| compound | symmetry | theory | energy of formation [eV/atom] |
|---|---|---|---|
| Tl₂LiTiCl₆ | P-3m1 | SevenNet-0 (machine-learned potential) | -1.5 |